Rb4Th2(P2Se6)3 [P-1] by r²SCAN+rVV10 -> ⟨V_Bader⟩(Rb) 28.9 Å³, ⟨V_Bader⟩(Th) 21.9 Å³, ⟨V_Bader⟩(P) 14.9 Å³, ⟨V_Bader⟩(Se) 34.0 Å³
ZrGeO4 [I4_1/a], +1.5% biaxial strain in the (001) plane by PET-MAD-S 1.6 (machine-learned potential) -> wavenumber of the lowest-lying optical phonon at the Brillouin zone centre (negative if imaginary) 165.6 cm^-1
Na2InNbO4 [I-42m] by PBEsol -> wavenumber of the lowest-lying optical phonon at the Brillouin zone centre (negative if imaginary) -111.2 cm^-1, mean high-frequency relative permittivity 4.337, mean long-wavelength refractive index 2.082, optical birefringence (extraordinary minus ordinary) -0.042
CsSrF3 [Pm-3m], (100) surface, ending in CsF over SrF2, from the bulk band edges by r2SCAN -> surface EA 0.11 eV